Computed values

When Sr₂WMoO₆ (P2₁/c, no. 14) is calculated with r²SCAN+U, the C46 is -5.0 GPa.
We ran r²SCAN+rVV10 and r²SCAN on Ba2TmInSe5 (Cmc21) and found that its C44 is 20.7 GPa, its C55 is 34.1 GPa and its C66 is 26.2 GPa.
We ran DFT (r2SCAN) on Ba₃SiO₅ (P-43m, no. 215) and found that its C11 is 113 GPa, its C12 is 65.3 GPa and its C44 is 37.3 GPa.
When BaRhSn (C2/m, no. 12) is calculated with DFT (r2SCAN), the C11 is 49.5 GPa, the C12 is 27.5 GPa, the C13 is 13.8 GPa, the C22 is 90.1 GPa, the C23 is 20.8 GPa and the C33 is 59.7 GPa.